DFT results

Q: What does the learned potential PET-MAD, at its own relaxed structure and not DFT's give for Li2Ti2O5 in P2/m?
A: The average atomic volume at the MLIP-relaxed geometry is 9.74 Å³/atom, the MLIP formation energy of the MLIP-relaxed structure is -3.008 eV per atom and the ML-potential energy above competing phases at the potential's own optimised structure is 34 meV per atom.